## Si2C2H3Cl5 [P-1]
r2SCAN+rVV10 results
gap slope with pressure: 46.0 meV/GPa
calculated gap slope with log volume: -0.46 eV
calculated least direct gap slope with log volume: -0.70 eV
hydrostatic bulk modulus: 10.0 GPa

## BrS2SbSn [P2_1/m, monoclinic]
r2SCAN+rVV10 results
energy above hull: 77 meV/atom
cohesive energy: 3.22 eV/atom
density: 4.23 g/cm³
formation energy with spin-orbit coupling: -0.432 eV/atom

## triclinic C$_6$H$_{14}$F$_4$N$_2$O$_2$Zr [P$\bar{1}$, no. 2]
r2SCAN+rVV10 results
electron density of states mass: 12 m_e
effective density of conduction states at 300 K: 9.8e+20 per cm³
distance to the next conduction band: 0.00 eV
hole mass: 8.5 m_e
hole density of states mass: 10 m_e
effective density of valence states at 300 K: 7.9e+20 per cm³

## zinc oxide, sulfur–vacancy complex (S$_{O}$–V$_{Zn}$)
HSE06 results
remark: S_O–v_Zn can rearrange into a lower defect
transition level above valence band (+1/0): 1.06 eV
transition level below conduction band (+1/0): 1.47 eV
transition level above valence band (0/-2): 1.68 eV
transition level below conduction band (0/-2): 0.85 eV

## orthorhombic ZnPd$_2$Am$_2$ [Immm, no. 71]
r2SCAN results
calculated band gap with spin-orbit coupling: 0.00 eV

## Li3BiTe4 [Cmmm]
r2SCAN results
lowest optical phonon at the zone centre (negative if imaginary): 42.55 cm⁻¹

## hexagonal vanadium disulfide [P6$_3$/mmc, no. 194]
HSE06+D3(BJ) results
lowest optical phonon at the zone centre (negative if imaginary): 36.39 cm⁻¹

## triclinic C$_{22}$H$_8$F$_{14}$N$_2$O$_4$ [P$\bar{1}$, no. 2]
r2SCAN+rVV10 results
hole mass (along a): 6.0 m_e

## tetragonal InNi$_2$Y$_5$ [I4/mcm, no. 140]
r2SCAN results
electrons per atom (filled shells, Y 4d): 2.0
band centre from the Fermi level (filled shells, Y 4d): -1.58 eV
electrons per atom (filled shells, Ni 3d): 8.9
band centre from the Fermi level (filled shells, Ni 3d): -1.91 eV
electrons per atom (filled shells, In 5s): 1.2
band centre from the Fermi level (filled shells, In 5s): -5.76 eV

## rutile SnO2 [P42/mnm], Zn on Sn's site next to interstitial H
HSE06 results
remark: the host may rearrange around Zn_Sn–H_i(+1); shallow levels aren't counted
highest stable charge: 1 e

## tetragonal In$_3$NaP$_2$Te$_2$ [P$\bar{4}$m2, no. 115], keeping the NaIn$_3$P$_2$Se$_2$ lattice
PBEsol results
lowest optical phonon at the zone centre (negative if imaginary): -31.68 cm⁻¹

## triclinic SrBa$_3$Sb$_2$O$_9$ [P$\bar{1}$, no. 2]
HSE06 results
calculated least direct gap: 5.24 eV
calculated band gap with spin-orbit coupling: 5.13 eV

## monoclinic Al$_3$Ga$_2$AsSb$_4$ [Cm, no. 8]
PBEsol results
mean electron effective mass: 0.05 m_e

## zinc-blende MgSe [F-43m]
r2SCAN+rVV10 results
Fröhlich coupling α of the electrons: 0.69
binding of the electrons' large polaron: 29.9 meV
mass of the electrons' large polaron: 0.240 mₑ
Fröhlich coupling α of the holes: 1.80
binding of the holes' large polaron: 79.3 meV
mass of the holes' large polaron: 2.077 mₑ

## tetragonal Pb$_4$TiZr$_4$Sc [P4/m, no. 83]
PET-OMat-S (machine-learned potential) results
formation energy: -0.15 eV/atom

## monoclinic PtHfSSe$_3$ [Pm, no. 6]
MACE-MPA-0+D3(BJ) (machine-learned potential) results
bulk modulus: 46 GPa

## orthorhombic Pt$_4$Mg$_3$Ge$_4$ [Immm, no. 71]
r2SCAN results
field gradient Vzz (Ge): -7.94 ×10²¹ V/m²
field gradient's asymmetry (Ge): 0.65
quadrupole coupling size (Ge): 37.6 MHz
highest NQR line (Ge): 6.05 MHz

## Pr2AuP3 [Pnma]
r2SCAN results
colour CIELAB (L*): 73
colour CIELAB (a*): -2
colour CIELAB (b*): 0.00
colour CIELAB (C*): 2

## orthorhombic Ga$_3$Ag$_3$Mg$_2$ [Pmmm, no. 47]
r2SCAN results
interband ε2 (0.5 eV): 131
interband ε2 (0.75 eV): 69
interband ε2 (1 eV): 42
interband ε2 (1.25 eV): 24
interband ε2 (1.5 eV): 18
interband ε2 (2 eV): 17

## high-pressure clinoenstatite (magnesium metasilicate), oxygen self-interstitial, at the defect's most favorable μ limit
r2SCAN with HSE06 band edges results
formation energy with Fermi level at valence band top (charge +1): 3.06 eV
formation energy with Fermi level at valence band top (charge 0): 3.94 eV
formation energy with Fermi level at valence band top (charge -1): 6.82 eV
formation energy with Fermi level at valence band top (charge -2): 9.82 eV

## monoclinic vanadium(III) sulfide [P2$_1$/c, no. 14]
HSE06 results
calculated least direct gap: 0.37 eV

## CH8AsN3O4 [P21/c]
r2SCAN+rVV10 results
electron mass (at 5° from the normal to the ab plane): 0.63 m_e
electron mass (across that direction): 0.71 m_e

## rhombohedral CuGdO$_3$ [R$\bar{3}$c, no. 167]
r2SCAN results
formation energy: -2.20 eV/atom

## tetragonal GaMoHf$_2$ [P4/mmm, no. 123]
r2SCAN results
field gradient Vzz (Hf): 1.33 ×10²¹ V/m²
field gradient's asymmetry (Hf): 0.00
quadrupole coupling size (Hf): 108 MHz
highest NQR line (Hf): 23.2 MHz
field gradient Vzz (Mo): 10.2 ×10²¹ V/m²
field gradient's asymmetry (Mo): 0.00

## tetragonal SnCdTe$_2$ [I$\bar{4}$2d, no. 122], temperature: 300, bands: hse06, doping: 20
Boltzmann transport at a constant relaxation time (r2SCAN's bands fitted to HSE06's, with spin-orbit coupling) results
Seebeck coefficient with 10²⁰ holes per cm³ at 300 K from the bands alone: 188 μV/K
conductivity mass with 10²⁰ holes per cm³ at 300 K: 0.56 mₑ
complexity factor with 10²⁰ holes per cm³ at 300 K: 6.1
peak power factor with holes at 300 K for 10 fs: 22.7 μW/(cm K²)
peak power factor with holes at 300 K for 10 fs along the best axis: 29.9 μW/(cm K²)
ratio of the best axis's peak power factor with holes at 300 K to the worst axis's at that doping: 3.6

## alpha-titanium [P6$_3$/mmc, no. 194], substitutional aluminum atom, 1 out of 36
optPBE-vdW results
substitution energy: -0.93 eV

## rhombohedral BiLuO$_2$(11$\bar{2}$0) slab [R$\bar{3}$m, no. 166], 5.1 Å thick film
HSE06 results
surface ionization energy: 3.18 eV

## rhombohedral HgCd$_3$S$_3$Se [R3m, no. 160]
PET-OMat-S (machine-learned potential) results
remark: without LO-TO splitting
highest zone-center phonon frequency: 259 cm-1

## orthorhombic CuRhZr [Imm2, no. 44]
r2SCAN results
plasma frequency: 4.08 eV
rms Fermi velocity: 5.15 ×10⁵ m/s
resistivity times mean free path: 16.0 ×10⁻¹⁶ Ω m²
lowest plasma frequency: 3.45 eV
highest plasma frequency: 5.09 eV
resistivity times mean free path along best axis: 9.93 ×10⁻¹⁶ Ω m²

## monoclinic TiSrSiO$_5$ [C2/c, no. 15], substitutional nitrogen on the oxygen site, crystallographic site 8f, atomic coordinates (0.19, 0.43, 0.9)
r2SCAN with HSE06 band edges results
remark: further charges may be stable
zero phonon line (electron capture at charge 0): 2.41 eV
relaxation energy (electron capture at charge 0): 1.41 eV
mean phonon energy (electron capture at charge 0): 65 meV
lower bound on the Huang Rhys factor (electron capture at charge 0): 21.6
classical barrier to nonradiative capture (electron capture at charge 0): 0.18 eV
emission peak if radiative (electron capture at charge 0): 1.00 eV

## hexagonal Sr$_5$O$_{13}$P$_3$ [P6$_3$/m, no. 176]
r2SCAN shifted to the HSE06 gap results
refractive index at 589 nm (across c): 1.65
refractive index at 589 nm (along c): 1.63

## spinel magnesium thiochromite
r2SCAN results
bulk modulus: 88 GPa